According to HISS, a (100) slab of tetragonal Sr<sub>2</sub>Cu [I4/mmm] (film 9.5 angstroms in thickness) has an electronic DOS in a window of about ±0.2 eV centered on the Fermi energy of 0.742 states/eV per atom. According to r²SCAN, Y2SnN [P63/mmc] has an electronic DOS in a window of about ±0.2 eV centered on the Fermi energy of 0.294 states/eV per atom. At the SCAN+rVV10 level, tetragonal V<sub>2</sub>Se [P4/nmm] (in the Ta<sub>2</sub>Se lattice) shows an electronic DOS in a window of about ±0.2 eV centered on the Fermi energy of 0.856 states/eV per atom. According to GGA-PBEsol, cubic NbSn [Pm-3m] has an electronic DOS in a window of about ±0.2 eV centered on the Fermi energy of 0.848 states/eV per atom, an average band velocity magnitude at E<sub>F</sub> of 4.660 10⁵ m/s and a ΔE relative to I4/mmm of 113.5 meV atom⁻¹. At the TASK level, tetragonal ZrPd<sub>4</sub>Au<sub>4</sub> [I4/mmm] shows an electronic DOS in a window of about ±0.2 eV centered on the Fermi energy of 0.228 states/eV per atom. At the GGA-PBEsol level, Cu2CdSnSTe3 [Cm] shows an electronic DOS in a window of about ±0.2 eV centered on the Fermi energy of 0.055 states/eV per atom, a VRH shear modulus G of 20.58 GPa, an aggregate Young's modulus Y (VRH) of 54.99 GPa, a ν (Hill average) of 0.336, a polycrystalline longitudinal sound velocity of 3.742 km s⁻¹ and a transverse acoustic velocity v<sub>T</sub> in polycrystalline form of 1.861 km s⁻¹. According to GGA-PBEsol, Eu6Pt2Au [P-31m] has an electronic DOS in a window of about ±0.2 eV centered on the Fermi energy of 4.483 states/eV per atom, a spin polarization near the Fermi level of 90.04 % and a maximum atom-resolved spin moment of 6.567 μB. At the optB88-vdW level, tetragonal Mg<sub>4</sub>Pd<sub>3</sub>In [P4/mmm] (uniaxial [001] strain of +2.4%, laterally clamped) shows an electronic DOS in a window of about ±0.2 eV centered on the Fermi energy of 0.320 states/eV per atom. At the r²SCAN level, tetragonal La<sub>4</sub>ZnIn [P4/mmm] shows an electronic DOS in a window of about ±0.2 eV centered on the Fermi energy of 1.276 states/eV per atom, a direction-averaged ω<sub>p</sub> of 3.997 eV, an in-plane Drude plasma frequency of 4.503 eV, a bare c-axis plasma frequency ω<sub>p</sub>,c of 2.715 eV, a ρ × λ (directional average) of 12.34 10⁻¹⁶ Ω m² and a ρλ figure of merit for basal-plane transport of 10.11 10⁻¹⁶ Ω m². According to r²SCAN, AgMnSi [P4/nmm] has an electronic DOS in a window of about ±0.2 eV centered on the Fermi energy of 0.382 states/eV per atom, a spin polarization near the Fermi level of -20.97 % and a maximum atom-resolved spin moment of 2.578 μB. At the vdW-DF-C09 level, cubic HfLi<sub>4</sub>Zn [F-43m] shows an electronic DOS in a window of about ±0.2 eV centered on the Fermi energy of 0.371 states/eV per atom. At the GGA-PBEsol level, orthorhombic Ti<sub>5</sub>C<sub>4</sub>O [Immm] shows an electronic DOS in a window of about ±0.2 eV centered on the Fermi energy of 0.265 states/eV per atom, a VRH shear modulus G of 189.5 GPa, an aggregate Young's modulus Y (VRH) of 457.2 GPa, a ν (Hill average) of 0.206, a polycrystalline longitudinal sound velocity of 9.997 km s⁻¹ and a transverse acoustic velocity v<sub>T</sub> in polycrystalline form of 6.082 km s⁻¹. At the r²SCAN level, the (11-20) surface of MgYbGa4 [P-6m2] (4.4 Å film) shows an electronic DOS in a window of about ±0.2 eV centered on the Fermi energy of 0.778 states/eV per atom. According to r²SCAN, orthorhombic Ir<sub>5</sub>Au [Cmmm] ((100)-plane biaxial strain: +1%) has an electronic DOS in a window of about ±0.2 eV centered on the Fermi energy of 1.274 states/eV per atom, an E<sub>strained</sub> − E<sub>unstrained</sub> of 4.477 meV atom⁻¹ and an avg. in-plane stress (+ = tension) of 4.796 GPa. According to DFT-LDA, orthorhombic Ca<sub>3</sub>In<sub>2</sub>Ge [Cmmm] (remark: doubtful) has an electronic DOS in a window of about ±0.2 eV centered on the Fermi energy of 0.290 states/eV per atom. According to WC, Au7Sn [Fm-3m] has an electronic DOS in a window of about ±0.2 eV centered on the Fermi energy of 0.304 states/eV per atom.